Simulation summary

Na2PdSe2 in Immm, no. 71
functional: DD-RSH-CAM with spin-orbit coupling
calculated band gap: 1.33 eV

HfZrSnSe6 in P312
functional: PET-OMat-S+D3(BJ) (machine-learned potential)
volume: 25.0 Å³ per atom

Y8CSe3S4 in R-3m, no. 166, neutral S_{Se}, supercell of 32 atoms
functional: MS-B86bl
density of states within about 0.4 eV of the Fermi level: 0.339 states/eV per atom

Ba3(PSe4)(PO4) in P-1, no. 2
functional: r2SCAN
vibrational free energy (50 K): 51 meV/atom
vibrational free energy (100 K): 46 meV/atom
vibrational free energy (200 K): 26 meV/atom
vibrational free energy (298 K): -4 meV/atom
vibrational free energy (600 K): -132 meV/atom
vibrational free energy (1000 K): -358 meV/atom

Mg2HfZr2 in I4/mmm, no. 139
functional: r2SCAN
permittivity at 633 nm (ε1): -6.8
permittivity at 633 nm (ε2): 26

Sr2CuGe in P21/m, no. 11
functional: r2SCAN
field gradient Vzz (Cu): -7.95 ×10²¹ V/m²
field gradient's asymmetry (Cu): 0.89
quadrupole coupling size (Cu): 42.3 MHz
highest NQR line (Cu): 23.8 MHz
field gradient Vzz (Ge): 4.84 ×10²¹ V/m²
field gradient's asymmetry (Ge): 0.03

a-Al0.9Mg0.1O1.45/SiGe gate stack
functional: dielectric-dependent PBE0
remark: a learned potential made the glass; this method failed its lab check
calculated insulator gap: 7.083 eV

SrLa2ZrO6 in R3, no. 146
functional: WC
mean electron effective mass: 0.61 electron masses

K2BeF4 (potassium fluoroberyllate) in Pnma, no. 62
functional: r2SCAN
electrons per atom (filled shells, K 3p): 6.0
band centre from the valence band top (filled shells, K 3p): -9.30 eV
electrons per atom (filled shells, F 2p): 5.7
band centre from the valence band top (filled shells, F 2p): -1.12 eV

Sr4GeSeBr2 in P2/m, no. 10
functional: PET-OMAD-S (machine-learned potential)
shear modulus (Hill average): 14.61 GPa
Young's modulus (Hill average): 36.29 GPa
Poisson's ratio (Hill average): 0.242
longitudinal speed of sound in a polycrystal: 3.181 km/s
transverse speed of sound in a polycrystal: 1.855 km/s
elastic Debye temperature: 192.2 K

CaAuLi in Imm2, at 4.5 GPa
functional: PET-OMat-S (machine-learned potential)
lowest optical phonon at the zone centre (negative if imaginary): 58.63 cm⁻¹

RbKCdSn in Amm2, no. 38
functional: r2SCAN
mean electron effective mass: 0.55 electron masses

LaCoAl2 in Cmcm, no. 63
functional: r2SCAN
formation energy: -0.44 eV per atom

P63/mmc K3P(0001) on Pnma SrIn2O4(100)
functional: r2SCAN+rVV10
work of separation: 1.49 J/m²
shortest distance across: 2.51 Å
interface dipole: -2.74 eV

Ba3SnO in Imma, no. 74, (121) facet, 2 Ba termination above Ba2Sn2O2
functional: r2SCAN+rVV10
surface energy: 0.64 J/m²

Ru2PdNiSiGe3 in P1, P1 order with 17% unlike pairs
functional: r2SCAN
volume: 14.4 Å³ per atom

MgHg2Te3 in Imm2, no. 44
functional: LDA
lowest optical phonon at the zone centre (negative if imaginary): 24.24 cm⁻¹

Mg8CrPd40Sb7 in I4/mmm, no. 139
functional: r2SCAN
bulk modulus: 138 GPa

Mg2ZnBN3 in P63/mmc, no. 194
functional: r2SCAN + spin-orbit coupling
valence spin splitting: 0.00 meV
valence spin splitting coefficient α: 0.00 eV Å
conduction spin splitting: 0.00 meV
conduction spin splitting coefficient α: 0.00 eV Å

FrAlH4 in I41/amd
functional: r2SCAN
nearest neighbours (Al–H): 1.63 Å
nearest neighbours (Fr–H): 3.15 Å

CuCN2 (copper(II) carbodiimide) in Cmcm, no. 63, atomically thin sheet, 1L
functional: rev-vdW-DF2
formation energy: 0.40 eV per atom

VSe5 in Cmcm, no. 63
functional: r2SCAN+rVV10
net magnetic moment: 0.00 μB per atom

Ti6Cd2Cu in Fmmm, +1.5% uniaxial strain along [010]
functional: PET-MAD-S 1.6 (machine-learned potential)
lowest optical phonon at the zone centre (negative if imaginary): 80.09 cm⁻¹

K2AuH5 in I4mm, no. 107
functional: r2SCAN + spin-orbit coupling
valence spin splitting: 35 meV
conduction spin splitting: 0.00 meV
conduction spin splitting coefficient α: 0.13 eV Å